Computed values

- Na2LiGaI4 (space group P2/m): r2SCAN+rVV10 theoretical lowest direct bandgap 3.19 eV, theoretical band-gap energy (incl. SOC) 3.06 eV
- Bi1 Mg4 (space group P3̄m1): GGA-PBEsol theoretical bandgap energy 0.00 eV
- Ca1 Ru1 Sc2 (space group P4/mmm): r²SCAN perceptual lightness L* 73, CIELAB a* 2, b* coordinate in CIELAB colour space 5, CIE 1976 a,b chroma 6
- P6/mmm YSi₂(101̄0) with a P6̄m2 WN(101̄0) overlayer, lattice match 2: r2SCAN+rVV10 ideal work of separation (W_sep) 1.02 J/m2, minimum distance across the interface d_min 1.85 Å, work function difference (WN minus YSi₂) 0.468 eV